Sc₈Ni₂Rh [C2/m] by DFT (r2SCAN) -> elastic constant (C46) 6.9 GPa
YCoRuB₂ [I4̄m2] by DFT (r2SCAN) -> elastic constant (C11) 316 GPa, elastic constant (C12) 97.6 GPa, elastic constant (C13) 57.8 GPa, elastic constant (C33) 196 GPa, elastic constant (C44) 55.8 GPa, elastic constant (C66) 146 GPa
Ag₄Au₅Ga [P1̄] by DFT (r2SCAN) -> elastic constant (C11) 160 GPa, elastic constant (C12) 99.7 GPa, elastic constant (C13) 108 GPa, elastic constant (C22) 168 GPa, elastic constant (C23) 110 GPa, elastic constant (C33) 154 GPa
SrNF [C2/m] by DFT (r2SCAN) -> elastic constant (C46) 3.9 GPa
AuSiAs [C2] by DFT (r2SCAN) -> elastic constant (C46) -13.4 GPa
SrBiO₃ [C2/c] by DFT (r2SCAN) -> elastic constant (C44) 49.9 GPa, elastic constant (C55) 64.1 GPa, elastic constant (C66) 50.6 GPa, elastic constant (C15) 1.7 GPa, elastic constant (C25) 13.4 GPa, elastic constant (C35) 0.2 GPa
C₁₇H₁₆N₂S [P1̄] by r2SCAN+rVV10 -> elastic constant (C44) 9.4 GPa, elastic constant (C55) 8.3 GPa, elastic constant (C66) 12.9 GPa, elastic constant (C14) -2.2 GPa, elastic constant (C15) -1.8 GPa, elastic constant (C16) -5.0 GPa
WCrP2 [Pmc21] by DFT (r2SCAN) -> elastic constant (C11) 239 GPa, elastic constant (C12) 92.0 GPa, elastic constant (C13) 68.7 GPa, elastic constant (C22) 343 GPa, elastic constant (C23) 90.7 GPa, elastic constant (C33) 274 GPa
Rh₅PtGa₆ [Immm] by DFT (r2SCAN) -> elastic constant (C11) 284 GPa, elastic constant (C12) 180 GPa, elastic constant (C13) 158 GPa, elastic constant (C22) 250 GPa, elastic constant (C23) 182 GPa, elastic constant (C33) 284 GPa
Sc₄RhPd₂In [R3̄m] by DFT (r2SCAN) -> elastic constant (C11) 162 GPa, elastic constant (C12) 93.2 GPa, elastic constant (C13) 76.6 GPa, elastic constant (C33) 179 GPa, elastic constant (C44) 26.0 GPa, elastic constant (C14) -0.3 GPa
Zr₂NbPt [Ama2] by DFT (r2SCAN) -> elastic constant (C44) 97.0 GPa, elastic constant (C55) 51.2 GPa, elastic constant (C66) 51.4 GPa
Ca4Ga3Al [Pmm2] by DFT (r2SCAN) -> elastic constant (C11) 35.9 GPa, elastic constant (C12) 28.2 GPa, elastic constant (C13) 27.0 GPa, elastic constant (C22) 97.7 GPa, elastic constant (C23) 22.9 GPa, elastic constant (C33) 78.6 GPa
BiZn₂IrO₈ [Cmmm] by DFT (r2SCAN) -> elastic constant (C11) 276 GPa, elastic constant (C12) 68.7 GPa, elastic constant (C13) 74.9 GPa, elastic constant (C22) 217 GPa, elastic constant (C23) 144 GPa, elastic constant (C33) 332 GPa
Cu3VSe2S2 [Cmm2] by DFT (r2SCAN) -> elastic constant (C44) 20.7 GPa, elastic constant (C55) 20.4 GPa, elastic constant (C66) 34.6 GPa
CeMgNi₄ [F4̄3m] by DFT (r2SCAN) -> elastic constant (C11) 195 GPa, elastic constant (C12) 109 GPa, elastic constant (C44) 73.1 GPa
WRu₆Al₅ [Cmmm] by DFT (r2SCAN) -> elastic constant (C44) 133 GPa, elastic constant (C55) 131 GPa, elastic constant (C66) 122 GPa
BaInSb [Pnma] by r2SCAN+rVV10 -> elastic constant (C44) 14.5 GPa, elastic constant (C55) 18.0 GPa, elastic constant (C66) 28.6 GPa
NiPtGa₄ [P4/mmm] by DFT (r2SCAN) -> elastic constant (C11) 172 GPa, elastic constant (C12) 90.2 GPa, elastic constant (C13) 115 GPa, elastic constant (C33) 171 GPa, elastic constant (C44) 43.5 GPa, elastic constant (C66) 28.4 GPa
diiron boride [Fddd] by DFT (r2SCAN) -> elastic constant (C11) 430 GPa, elastic constant (C12) 151 GPa, elastic constant (C13) 119 GPa, elastic constant (C22) 410 GPa, elastic constant (C23) 151 GPa, elastic constant (C33) 432 GPa
Bi₆Ti₃TeO₁₈ [P1] by DFT (r2SCAN) -> elastic constant (C44) 42.5 GPa, elastic constant (C55) 58.4 GPa, elastic constant (C66) 71.4 GPa, elastic constant (C14) 5.6 GPa, elastic constant (C15) 2.6 GPa, elastic constant (C16) 2.7 GPa
Zr₃Cu₂Al₄ [C2/m] by DFT (r2SCAN) -> elastic constant (C11) 244 GPa, elastic constant (C12) 70.3 GPa, elastic constant (C13) 47.2 GPa, elastic constant (C22) 243 GPa, elastic constant (C23) 72.0 GPa, elastic constant (C33) 239 GPa
HfZrNiSi₂ [C2/m] by DFT (r2SCAN) -> elastic constant (C44) 117 GPa, elastic constant (C55) 97.8 GPa, elastic constant (C66) 108 GPa, elastic constant (C15) -15.6 GPa, elastic constant (C25) 14.2 GPa, elastic constant (C35) 9.1 GPa
Sr₂BiAlS₅ [Cmc2₁] by DFT (r2SCAN) -> elastic constant (C11) 106 GPa, elastic constant (C12) 30.6 GPa, elastic constant (C13) 31.5 GPa, elastic constant (C22) 67.0 GPa, elastic constant (C23) 38.7 GPa, elastic constant (C33) 66.6 GPa
MnV₂Te₆ [C2/m] by r2SCAN+rVV10 -> elastic constant (C46) 11.7 GPa
PrGa2Al2 [I4/mmm] by DFT (r2SCAN) -> elastic constant (C11) 117 GPa, elastic constant (C12) 69.4 GPa, elastic constant (C13) 54.7 GPa, elastic constant (C33) 136 GPa, elastic constant (C44) 26.2 GPa, elastic constant (C66) 52.1 GPa
TaVAl [Imma] by DFT (r2SCAN) -> elastic constant (C11) 262 GPa, elastic constant (C12) 112 GPa, elastic constant (C13) 115 GPa, elastic constant (C22) 324 GPa, elastic constant (C23) 102 GPa, elastic constant (C33) 293 GPa
Ni5Ge [C2/m] by DFT (r2SCAN) -> elastic constant (C46) -3.9 GPa
Mg₅In₆Bi [Immm] by DFT (r2SCAN) -> elastic constant (C11) 61.7 GPa, elastic constant (C12) 36.9 GPa, elastic constant (C13) 37.4 GPa, elastic constant (C22) 68.5 GPa, elastic constant (C23) 34.8 GPa, elastic constant (C33) 64.8 GPa
ScMn₆Sn₆ [P6/mmm] by DFT (r2SCAN) -> elastic constant (C11) 122 GPa, elastic constant (C12) 21.3 GPa, elastic constant (C13) 34.9 GPa, elastic constant (C33) 168 GPa, elastic constant (C44) 45.8 GPa
AgGaGeSe4 [I-4] by r2SCAN+rVV10 and r2SCAN -> elastic constant (C16) 0.1 GPa
Fe₃Co₅ [Cmmm] by DFT (r2SCAN) -> elastic constant (C44) 66.4 GPa, elastic constant (C55) 147 GPa, elastic constant (C66) 152 GPa
K3VO2S2 [P21/c] by DFT (r2SCAN) -> elastic constant (C46) 2.8 GPa